Computed values

[HSE06+D3] P2Se3 (space group P21/c): magnetic moment per formula unit = 0.00 μB
[r2SCAN] Y₅Pt₂ (space group C2/c): magnetic moment per formula unit = 0.00 μB
[r2SCAN+U] NiVF₆ (space group P1̄): magnetic moment per formula unit = 0.00 μB
[r2SCAN] Sc₅Si₂Te₂ (space group Cmce): magnetic moment per formula unit = 2.01 μB
[r2SCAN+rVV10] K2Ta2NiAs4 (space group C222): magnetic moment per formula unit = 0.00 μB
[r2SCAN] Na₃PdO₂ (space group Ibam): magnetic moment per formula unit = 0.00 μB
[r2SCAN+U] iron uranate (space group Pca2₁): magnetic moment per formula unit = 0.00 μB
[r2SCAN] Ca₃MnN₃ (space group Cmcm): magnetic moment per formula unit = 0.00 μB
[r2SCAN+U] Mg₂CrNb₂O₈ (space group C2/c): magnetic moment per formula unit = 0.00 μB
[r2SCAN] Ta2TcB2 (space group P4/mbm): magnetic moment per formula unit = 0.00 μB
[r2SCANh] PbBi16Mg7O48 (space group Fmmm): magnetic moment per formula unit = 0.00 μB
[PBE] Ta₅Ni₄P₄ (space group I4/m): magnetic moment per formula unit = 0.00 μB
[AM05] Li₂MnMo₃O₈ (space group P6₃mc) (remark: another spin order may be lower): magnetic moment per formula unit = 5.00 μB
[PBE+U] Sr₄VRe₂O₁₂ (space group R3̄) (remark: another spin order may be lower): magnetic moment per formula unit = 1.39 μB
[HSE06] ZnAlSbSe (space group Cc): magnetic moment per formula unit = 0.00 μB
[r2SCAN] Hf₄ZrMn₅ (space group P4/mmm) (remark: another spin order may be lower): magnetic moment per formula unit = 12.46 μB